Q: What does r²SCAN give for EuAuAl in Pnma?
A: The unit-cell volume is 268.2 Å³, the number of formula units Z is 4 and the volume per atom is 22.35 Å³.

Task: estimate the SevenNet-0 (machine-learned potential) result for Sc5GaN6 in Pmmm.
Answer: unit-cell volume (Z = 1) 134.1 Å³ and volume per atom 11.17 Å³